Computed values

Q: What does r2SCAN+U give for V6Al2O9 (C2/m)?
A: The net magnetic moment is 0.00 μB/formula unit.

Q: What does r2SCAN meta-GGA give for rhodium(III) oxide hydroxide (C2/m)?
A: The net magnetic moment is 0.00 μB/formula unit.

Q: What does r2SCAN meta-GGA give for EuRh3B (Pm-3m)?
A: The net magnetic moment is 5.53 μB/formula unit.

Task: estimate the r2SCAN+U result for MoSrLiF6 (P312).
Answer: net magnetic moment 3.00 μB/formula unit

Task: estimate the PBE+U result for NiPd2O4 (C2/m).
Answer: net magnetic moment 0.20 μB/formula unit

Q: What does r2SCAN meta-GGA give for Al29In6P36H3 (P3m1)?
A: The net magnetic moment is 0.00 μB/formula unit.

Q: What does r2SCAN meta-GGA give for FeMn2BaH8 (P-3)?
A: The net magnetic moment is 0.00 μB/formula unit.

Q: What does r2SCAN+rVV10 give for PbMg3O (Pm-3m)?
A: The net magnetic moment is 0.00 μB/formula unit.

Task: estimate the r2SCAN+rVV10 result for Ba4Pd3Cu3 (R3m).
Answer: net magnetic moment 0.00 μB/formula unit

Task: estimate the r2SCAN meta-GGA result for MnLiK2H6 (Fm-3m).
Answer: net magnetic moment 4.0 μB/formula unit

Task: estimate the AM05+U result for V2LaKO6 (P4/mmm) (remark: another spin order may be lower).
Answer: net magnetic moment 2.0 μB/formula unit

Q: What does r2SCAN meta-GGA give for PtPdMn (P4/mmm)?
A: The net magnetic moment is 0.00 μB/formula unit.

Task: estimate the vdW-DF-cx result for delafossite CrPdO2 (remark: in its own antiferromagnetic order).
Answer: net magnetic moment 0.00 μB/formula unit

Q: What does r2SCAN meta-GGA give for Ba3Ti3O12B2 (P-62m)?
A: The net magnetic moment is 0.00 μB/formula unit.

Q: What does r2SCAN meta-GGA give for IrV2N (P-6m2)?
A: The net magnetic moment is 0.00 μB/formula unit.

Q: What does r2SCAN+rVV10 give for BeNa2Se2 (Ibam)?
A: The net magnetic moment is 0.00 μB/formula unit.